Task: estimate the SevenNet-0 (machine-learned potential) result for monoclinic GaAl<sub>3</sub>S<sub>4</sub>Se<sub>2</sub> (Cm) (on the lattice of Al3InS4Se2) (remark: without LO-TO splitting).
Answer: highest optical phonon frequency at Γ 427 cm-1

Q: What does PBEsol give for hexagonal In<sub>3</sub>LuC<sub>3</sub> (P6<sub>3</sub>/mmc)?
A: The volume is 15.7 Å3/atom.